r2SCAN shifted to the HSE06 gap predicts that tetragonal LiThF5 in No. 88 has a refractive index at 589 nm (across c) of 1.52 and a refractive index at 589 nm (along c) of 1.51.